Simulation summary

Within r2SCAN, tetragonal Ga8CrTi7 (space group #139) is found to have a volume of the conventional unit cell (Z = 2) of 493.1 Å³ and a volume per atom of 15.41 Å³.
trigonal B2NP (space group #156) was studied in PET-OMAD-S (machine-learned potential), where its cell volume equals 34.71 Å³, its number of atoms in the cell equals 4 and its volume per atom equals 8.677 Å³.